Computed values

- SrFe2(P2O7)2 [P-1]: HSE maximum magnetic moment on an individual atom 4.09 Bohr magnetons, μ_0M_s 0.00 T, ferromagnetic stabilization energy relative to the lowest competing magnetic order -11 meV per magnetic atom
- cubic TiRuAl2 [#216]: r²SCAN electron effective mass m* 0.44 mₑ
- tetragonal Ti2PdPtCu2Al2 [#115]: r²SCAN Im ε_inter at ħω = 3 eV 11, Im ε_inter at ħω = 5 eV 12
- GeSi3O8 [P3221]: r²SCAN αe 1.81, polaron binding energy for electrons 169 meV, e⁻ polaron eff. mass 0.78 mₑ, average energy of the polar longitudinal-optic modes 91 meV
- rhombohedral TlGdSe2 [#166], at a temperature of 600 K: r2SCAN+rVV10 single-grain lattice thermal conductivity κl (a axis, 100 nm grain) 0.74 W/(m K), single-grain lattice thermal conductivity κl (b axis, 100 nm grain) 0.74 W/(m K), c-axis lattice thermal conductivity of a single 100 nm grain 0.45 W/(m K)
- tetragonal Zr5Ru4Ga [#123]: r²SCAN average net Bader charge per Zr atom 1.47 e, average net Bader charge per Ru atom -1.56 e, average net Bader charge per Ga atom -1.10 e
- Mg2SiTe4 [I-42m]: r2SCAN+rVV10 E_above_hull 42 meV/atom, cohesive energy per atom 3.22 eV per atom, crystal density 4.11 g/cm³, formation energy E_f calculated with spin–orbit coupling (SOC) -0.579 eV per atom
- Rh5AuAl4 [P4/mmm]: r²SCAN (remark: metallic, and in good metals electrons carry most of the heat) K/G 2.08, longitudinal sound velocity vL 5.85 km s⁻¹, shear wave velocity 3.17 km s⁻¹, mean acoustic wave velocity 3.53 km s⁻¹, Debye temperature (ΘD) 439 K, minimum phonon thermal conductivity 1.2 W/(m K)
- orthorhombic YNiAl4 [#63]: r²SCAN average interband ε₂ between 800 and 2500 nm 37
- V5MoFe4 [P4/mmm]: r²SCAN bulk resistivity times mean free path along the axis where the product is largest 17.2 ×10⁻¹⁶ Ω m², degree of spin polarization of the current 8 %
- RaNiAtO6 [C2]: r2SCAN+U E_above_hull 69 meV/atom, crystal density 6.80 g/cm³, formation energy E_f calculated with spin–orbit coupling (SOC) -1.085 eV per atom
- orthorhombic Mg3RuPd2InGa2 [#38]: PET-MAD-S 1.6 (machine-learned potential) enthalpy of formation -0.5 eV per atom
- orthorhombic YAuGa4 [#63]: r²SCAN perceptual lightness L* 84, CIELAB a* 1, colour coordinate b* -1, CIELAB chroma C* 1
- monoclinic TiTa2Nb6 [#12]: r²SCAN magnitude of the Ta quadrupole coupling constant 133 MHz, highest pure quadrupole resonance frequency of tantalum 28.0 MHz
- CaCu(CO3)2 [P-1]: r²SCAN calculated E_gap 1.5 eV
- Cu3Cr4(PO4)6 [P-1]: r2SCAN+U net magnetization 0.0 Bohr magnetons per atom